Compound	Theory	Unit cell volume [Å³]	Number of atoms in the cell
orthorhombic PdGe	HSE06	128.1	8